CuAgS (Pnma, No. 62), substitutional Cl impurity at the S site; r2SCAN with HSE06 band edges; (1+/1−) level relative to the valence band maximum 0.88 eV; (1+/1−) level's depth below the conduction band minimum 0.34 eV
BiTiZr₂ (P4/mmm, No. 123); r2SCAN meta-GGA; plasma frequency ωp 2.12 eV; root-mean-square Fermi velocity 2.59 ×10⁵ m/s; product of electrical resistivity ρ and carrier mean free path λ 31.7 ×10⁻¹⁶ Ω m²; minimum plasma energy ħω_p 2.11 eV; largest principal plasma frequency 2.15 eV; ρλ product along the best axis 30.6 ×10⁻¹⁶ Ω m²
Ir₅Y₆ (Immm, No. 71); r2SCAN meta-GGA; unscreened plasma energy of the conduction electrons 3.97 eV; minimum unscreened plasma energy over polarizations 3.53 eV; lowest plasmon energy ħω_pl 11.21 eV; plasmonic figure of merit −ε′/ε″ at 633 nm 0.58; absorptance averaged over the solar spectrum in the opaque limit 40 %; visible light transmittance of a 10 nm film 43 %
RuW₃Ta₄ (Pmmm, No. 47); r2SCAN meta-GGA; average QTAIM atomic volume of Ta 14.3 Å³; average QTAIM atomic volume of W 18.7 Å³; average QTAIM atomic volume of Ru 18.8 Å³
PtGe₂ (Pnnm, No. 58), (110) surface, t_film = 16.9 Å; r2SCAN+SOC (remark: doubtful: it includes the strain energy of another functional's geometry); specific surface energy 1.0 J m⁻²
CaGaO₄B (Ccc2, No. 37); r2SCAN meta-GGA; C11 107 GPa; C12 80.7 GPa; C13 60.1 GPa; C22 125 GPa; C23 56.5 GPa; C33 178 GPa
V2WSi6 (C222); GGA-PBEsol; Debye temperature from elastic constants 701.3 K
L21 Ir₂MnSi; HSE06 hybrid DFT (remark: doubtful: it includes the strain energy of another functional's geometry); ΔEf -0.7 eV/atom
RbVO₅P (P2₁2₁2₁, No. 19); r2SCAN+U; Curie temperature 3.4 K; mean-field ordering temperature 5.1 K; TCW 5.1 K; magnon bandwidth 4.8 meV; spin-wave stiffness constant D 9.4 meV Å²; micromagnetic exchange stiffness 0.03 pJ/m
GaHfSc (P4/nmm, No. 129); PET-MAD-S 1.6 (machine-learned potential); incompressibility 76 GPa
ScLu₃O₆ (R3̄, No. 148); GGA-PBEsol; average volume per atom 13 Å³ per atom
SnCuMg (P6̄2m, No. 189); r2SCAN meta-GGA; average QTAIM atomic volume of Mg 6.6 Å³; average QTAIM atomic volume of Cu 21.1 Å³; average QTAIM atomic volume of Sn 28.0 Å³
TeSeO4 (Cc), Al on Te's site; r2SCAN with HSE06 band edges (remark: further charges may be stable); ZPL for capture of a valence-band hole (initial charge state -3) 2.48 eV; reorganisation energy λ for hole capture by a centre of charge -3 0.78 eV; average phonon energy ⟨ħω⟩ for hole trapping at a defect of charge -3 57 meV; ΔEb (classical, nonradiative hole capture, q = -3) 0.93 eV; vertical emission energy for radiative hole capture by the -3 state 1.70 eV; emission linewidth at 300 K for hole capture by the -3 charge state 0.56 eV
Au₂Ag₃Sr₃ (Cmcm, No. 63); r2SCAN meta-GGA; C44 18.4 GPa; C55 21.1 GPa; C66 18.7 GPa
C₆H₁₅NO₈ (P2₁, No. 4), valence-band holes; r2SCAN + SOC (remark: The holes are so heavy that they may hop rather than move in bands, which the calculation assumes); (S²σ/τ)_max at T = 300 K 6.0 ×10¹⁰ W/(m K² s); (S²σ/τ)_max at T = 600 K 4.9 ×10¹⁰ W/(m K² s); (S²σ/τ)_max at T = 900 K 4.9 ×10¹⁰ W/(m K² s)
In₂Pd₄LaBa (P6̄m2, No. 187); r2SCAN meta-GGA; ρλ along the worst axis 40.9 ×10⁻¹⁶ Ω m²
CaMgMn2O4 (R-3m); HSE06 hybrid DFT; calculated electronic band gap 3.7 eV
V₃Na₂Br₈ (R3̄m, No. 166); r2SCAN+U+rVV10; energy above the hull (EAH) 31 meV per atom; ρ 3.97 g/cm3
A15 Ta₃Ge; r2SCAN meta-GGA; shear modulus 67 GPa; modulus of elasticity in tension 180 GPa
CuNiSb₄ (P2₁/c, No. 14); r2SCAN meta-GGA; calculated band gap including spin-orbit coupling 0.00 eV
SnPdBaSb (Cmcm, No. 63), 119Sn Mössbauer spectroscopy; r2SCAN+rVV10; Sn isomer shift relative to CaSnO₃ or SnO₂ 1.96 mm/s; ΔEQ(Sn) 1.13 mm/s; principal component of the electric field gradient at the tin site -13.4 ×10²¹ V/m²; ηQ(Sn) 0.28
Si, H interstitial defect paired with a substitutional In dopant; HSE06 hybrid DFT; E_bind (EF at the VBM, isolated defects minus complex) 0.85 eV; E_bind (EF at midgap, isolated defects minus complex) 0.98 eV; E_bind (EF at the CBM, isolated defects minus complex) 0.28 eV; E_bind (neutral pair from neutral constituents, isolated defects minus complex) 1.79 eV
CrO (P4₂/mmc, No. 131), -2.4% (001) biaxial strain; SCAN0; net magnetization 0.0 μB per atom
ScOI (C2/m, No. 12); HSE06+D3(BJ); ΔEf -3.0 eV/atom